First-principles data

At the r2SCAN+rVV10 level, C1 Cr2 La2 Si2 [I4/mmm] shows a unit-cell volume of 259.0 Å³ and a number of atoms in the cell of 14.
According to rev-vdW-DF2, In4Se3S [P-6m2] has a unit-cell volume of 467.5 Å³ and a number of atoms in the cell of 16.